Simulation summary

Task: estimate the DFT-r2SCAN result for NaBrF2 in I-4m2.
Answer: unit cell volume 191.6 Å³ and number of formula units Z 2